DFT results

hexagonal thallium metal (P63/mmc) / vdW-DF2 / volume of the unit cell 72.74 Å³ / number of atoms in the cell 2
monoclinic Mg-Pt-Au compound Mg8PtAu2 (C2/m) / DFT-r2SCAN / volume of the conventional unit cell 422.0 Å³ / number of formula units Z 2 / volume per atom 19.18 Å³